crystal, symmetry, theory, shear elastic modulus [GPa], E-modulus [GPa], negative ratio of transverse to axial strain, crystallographic density D_x [g/cc], incompressibility K [GPa], universal elastic anisotropy index
CaZrIr, P4/nmm, r2SCAN meta-GGA, 15.2, 42.6, 0.40, 7.25, 71.6, 6.5